Simulation summary

compound & symmetry & method & C$_{46}$ [GPa] \\
\hline
Ba2Zr3S8 & C2/m & r2SCAN+rVV10 & 3.7 \\